DFT results

Within r²SCAN, Ge$_{3}$SY$_{5}$ (P6$_{3}$/mcm, No. 193) is found to have an energy above hull of 21 meV/atom, a cohesive energy of 5.20 eV/atom, a states at Fermi level of 0.44 per eV per atom, an unenhanced Sommerfeld coefficient of 9.36 mJ/(mol K²) and a density of 5.45 g/cm³. AcCaO$_{6}$Os (P312, No. 149) was studied in r²SCAN, where its energy above hull equals 33 meV/atom, its cohesive energy equals 5.74 eV/atom, its states at Fermi level equals 0.55 per eV per atom, its unenhanced Sommerfeld coefficient equals 11.70 mJ/(mol K²), its density equals 6.67 g/cm³ and its formation energy with spin-orbit coupling equals -2.325 eV/atom. Within r²SCAN, Rh$_{6}$Sb$_{3}$SiSr (P-6m2, No. 187) is found to have an energy above hull of 0.0 meV/atom, a cohesive energy of 4.94 eV/atom, a states at Fermi level of 0.36 per eV per atom, an unenhanced Sommerfeld coefficient of 9.3 mJ/(mol K²), a density of 9.54 g/cm³ and a formation energy with spin-orbit coupling of -0.687 eV/atom. Within r²SCAN, Sr2PtAu (Amm2) is found to have an energy above hull of 8 meV/atom, a cohesive energy of 4.04 eV/atom, a states at Fermi level of 0.39 per eV per atom, an unenhanced Sommerfeld coefficient of 3.64 mJ/(mol K²), a density of 8.47 g/cm³ and a formation energy with spin-orbit coupling of -0.833 eV/atom. CFe$_{16}$Si$_{7}$U$_{6}$ (Fm-3m, No. 225) was studied in r²SCAN, where its energy above hull equals 50 meV/atom, its cohesive energy equals 5.15 eV/atom, its states at Fermi level equals 0.87 per eV per atom, its unenhanced Sommerfeld coefficient equals 61.2 mJ/(mol K²), its density equals 9.96 g/cm³ and its formation energy with spin-orbit coupling equals -0.261 eV/atom. CaPd$_{12}$Y$_{3}$ (P4/mmm, No. 123) was studied in r²SCAN, where its energy above hull equals 13 meV/atom, its cohesive energy equals 4.77 eV/atom, its states at Fermi level equals 0.49 per eV per atom, its unenhanced Sommerfeld coefficient equals 18.4 mJ/(mol K²) and its density equals 9.58 g/cm³. Within r²SCAN, LaMgNi2Ge2 (P-3m1) is found to have an energy above hull of 15 meV/atom, a cohesive energy of 4.40 eV/atom, a states at Fermi level of 0.63 per eV per atom, an unenhanced Sommerfeld coefficient of 8.94 mJ/(mol K²) and a density of 6.68 g/cm³. SrCu4P3 (P4/mmm) was studied in r²SCAN, where its energy above hull equals 9 meV/atom, its cohesive energy equals 3.90 eV/atom, its states at Fermi level equals 0.28 per eV per atom, its unenhanced Sommerfeld coefficient equals 5.28 mJ/(mol K²) and its density equals 5.88 g/cm³. AlCaZn$_{11}$ (C2/m, No. 12) was studied in r²SCAN, where its energy above hull equals 45 meV/atom, its cohesive energy equals 1.83 eV/atom, its states at Fermi level equals 0.21 per eV per atom, its unenhanced Sommerfeld coefficient equals 6.2 mJ/(mol K²) and its density equals 6.47 g/cm³. CoZn$_{4}$Zr (Pmma, No. 51) was studied in r²SCAN, where its energy above hull equals 58 meV/atom, its cohesive energy equals 2.90 eV/atom, its states at Fermi level equals 0.39 per eV per atom, its unenhanced Sommerfeld coefficient equals 5.46 mJ/(mol K²) and its density equals 7.66 g/cm³. SrCuGe (P-6m2) was studied in r²SCAN, where its energy above hull equals 21 meV/atom, its cohesive energy equals 3.65 eV/atom, its states at Fermi level equals 0.59 per eV per atom, its unenhanced Sommerfeld coefficient equals 4.14 mJ/(mol K²) and its density equals 5.31 g/cm³. B$_{6}$Nb$_{2}$Sc (P6/mmm, No. 191) was studied in r²SCAN, where its energy above hull equals 1 meV/atom, its cohesive energy equals 6.90 eV/atom, its states at Fermi level equals 0.22 per eV per atom, its unenhanced Sommerfeld coefficient equals 4.59 mJ/(mol K²) and its density equals 5.83 g/cm³. Within r²SCAN, As$_{2}$Pd$_{4}$Sr (P4$_{2}$/mnm, No. 136) is found to have an energy above hull of 0.0 meV/atom, a cohesive energy of 4.12 eV/atom, a states at Fermi level of 0.42 per eV per atom, an unenhanced Sommerfeld coefficient of 7.00 mJ/(mol K²) and a density of 8.77 g/cm³. Ca2ZrPt3Ge4 (P-4m2) was studied in r²SCAN, where its energy above hull equals 110 meV/atom, its cohesive energy equals 5.08 eV/atom, its states at Fermi level equals 0.37 per eV per atom, its unenhanced Sommerfeld coefficient equals 8.8 mJ/(mol K²), its density equals 8.83 g/cm³ and its formation energy with spin-orbit coupling equals -0.825 eV/atom. Within r²SCAN, La6Co2Sn (C2/m) is found to have an energy above hull of 79 meV/atom, a cohesive energy of 4.25 eV/atom, a states at Fermi level of 0.73 per eV per atom, an unenhanced Sommerfeld coefficient of 15.57 mJ/(mol K²), a density of 6.81 g/cm³ and a formation energy with spin-orbit coupling of -0.216 eV/atom. GeLa$_{3}$Te$_{2}$ (C2/c, No. 15) was studied in r2SCAN+rVV10, where its energy above hull equals 13 meV/atom, its cohesive energy equals 5.27 eV/atom, its states at Fermi level equals 0.36 per eV per atom, its unenhanced Sommerfeld coefficient equals 5.10 mJ/(mol K²), its density equals 6.27 g/cm³ and its formation energy with spin-orbit coupling equals -1.642 eV/atom. AgNiSe3 (C2/m) was studied in r²SCAN, where its energy above hull equals 57 meV/atom, its cohesive energy equals 3.20 eV/atom, its states at Fermi level equals 0.13 per eV per atom, its unenhanced Sommerfeld coefficient equals 1.50 mJ/(mol K²) and its density equals 6.61 g/cm³. Within r²SCAN, Y2Pd4InSn (P-3m1) is found to have an energy above hull of 1 meV/atom, a cohesive energy of 4.68 eV/atom, a states at Fermi level of 0.56 per eV per atom, an unenhanced Sommerfeld coefficient of 10.56 mJ/(mol K²), a density of 8.62 g/cm³ and a formation energy with spin-orbit coupling of -0.890 eV/atom. NbZr$_{5}$ (P-62m, No. 189) was studied in r²SCAN, where its energy above hull equals 106 meV/atom, its cohesive energy equals 5.71 eV/atom, its states at Fermi level equals 1.30 per eV per atom, its unenhanced Sommerfeld coefficient equals 18.42 mJ/(mol K²) and its density equals 6.75 g/cm³. Within r²SCAN, SmCuSn (P63mc) (remark: 4f levels left out) is found to have an energy above hull of 12 meV/atom, a states at Fermi level of 0.13 per eV per atom, an unenhanced Sommerfeld coefficient of 0.90 mJ/(mol K²), a density of 8.21 g/cm³ and a formation energy with spin-orbit coupling of -0.674 eV/atom. Within r²SCAN, niobium(III) nitride (NbN) (P-62m, No. 189) is found to have an energy above hull of 0.0 meV/atom, a cohesive energy of 6.95 eV/atom, a states at Fermi level of 0.12 per eV per atom, an unenhanced Sommerfeld coefficient of 0.54 mJ/(mol K²) and a density of 7.75 g/cm³. Measurements on NbN (phase not stated) find a cohesive energy of 347 kcal/mol, a Sommerfeld coefficient of 2.6 mJ/(mol K²) (low-temperature specific heat) and a density of 8.4 g/cm³ (298 K). Y2AuAl6Si4 (R-3m) was studied in r²SCAN, where its energy above hull equals 0.0 meV/atom, its cohesive energy equals 4.43 eV/atom, its states at Fermi level equals 0.22 per eV per atom, its unenhanced Sommerfeld coefficient equals 6.6 mJ/(mol K²), its density equals 4.22 g/cm³ and its formation energy with spin-orbit coupling equals -0.450 eV/atom. Within r²SCAN, B$_{4}$Ir$_{4}$RhY$_{2}$ (Fmmm, No. 69) is found to have an energy above hull of 20 meV/atom, a cohesive energy of 6.90 eV/atom, a states at Fermi level of 0.30 per eV per atom, an unenhanced Sommerfeld coefficient of 7.8 mJ/(mol K²), a density of 12.04 g/cm³ and a formation energy with spin-orbit coupling of -0.803 eV/atom. AlCrSnO6 (P42nm) was studied in r2SCAN+U, where its energy above hull equals 117 meV/atom, its states at Fermi level equals 0.06 per eV per atom, its unenhanced Sommerfeld coefficient equals 1.26 mJ/(mol K²), its density equals 5.39 g/cm³ and its formation energy with spin-orbit coupling equals -2.176 eV/atom. Cu$_{2}$Hf$_{3}$Zn$_{7}$ (R-3m, No. 166) was studied in r²SCAN, where its energy above hull equals 28 meV/atom, its cohesive energy equals 3.32 eV/atom, its states at Fermi level equals 0.47 per eV per atom, its unenhanced Sommerfeld coefficient equals 13.3 mJ/(mol K²), its density equals 10.2 g/cm³ and its formation energy with spin-orbit coupling equals -0.225 eV/atom. Ca$_{5}$Pd (Pnma, No. 62) was studied in r²SCAN, where its energy above hull equals 0.0 meV/atom, its cohesive energy equals 2.70 eV/atom, its states at Fermi level equals 0.74 per eV per atom, its unenhanced Sommerfeld coefficient equals 10.44 mJ/(mol K²) and its density equals 2.38 g/cm³. I$_{8}$K$_{2}$Nb (C2/m, No. 12) was studied in r2SCAN+rVV10, where its energy above hull equals 111 meV/atom, its cohesive energy equals 2.64 eV/atom, its states at Fermi level equals 0.19 per eV per atom, its unenhanced Sommerfeld coefficient equals 4.8 mJ/(mol K²) and its density equals 3.83 g/cm³. MgNbPt2 (P4/mmm) was studied in r²SCAN, where its energy above hull equals 2 meV/atom, its cohesive energy equals 5.68 eV/atom, its states at Fermi level equals 0.32 per eV per atom, its unenhanced Sommerfeld coefficient equals 3.08 mJ/(mol K²), its density equals 13.31 g/cm³ and its formation energy with spin-orbit coupling equals -0.788 eV/atom. C$_{2}$Ga$_{2}$HfNb$_{3}$ (P3m1, No. 156) was studied in r²SCAN, where its energy above hull equals 11 meV/atom, its cohesive energy equals 6.49 eV/atom, its states at Fermi level equals 0.35 per eV per atom, its unenhanced Sommerfeld coefficient equals 6.72 mJ/(mol K²), its density equals 8.69 g/cm³ and its formation energy with spin-orbit coupling equals -0.672 eV/atom. B$_{4}$InIr$_{4}$ (P4$_{2}$/n, No. 86) was studied in r²SCAN, where its energy above hull equals 55 meV/atom, its cohesive energy equals 6.39 eV/atom, its states at Fermi level equals 0.19 per eV per atom, its unenhanced Sommerfeld coefficient equals 4.05 mJ/(mol K²), its density equals 13.21 g/cm³ and its formation energy with spin-orbit coupling equals -0.182 eV/atom. BiPd$_{12}$Sc$_{3}$ (P4/mmm, No. 123) was studied in r²SCAN, where its energy above hull equals 1 meV/atom, its cohesive energy equals 4.69 eV/atom, its states at Fermi level equals 0.38 per eV per atom, its unenhanced Sommerfeld coefficient equals 14.4 mJ/(mol K²), its density equals 10.48 g/cm³ and its formation energy with spin-orbit coupling equals -0.700 eV/atom. Within r²SCAN, Ag$_{5}$AuMg$_{4}$ (C2/m, No. 12) is found to have an energy above hull of 31 meV/atom, a cohesive energy of 2.70 eV/atom, a states at Fermi level of 0.27 per eV per atom, an unenhanced Sommerfeld coefficient of 6.4 mJ/(mol K²), a density of 7.81 g/cm³ and a formation energy with spin-orbit coupling of -0.239 eV/atom.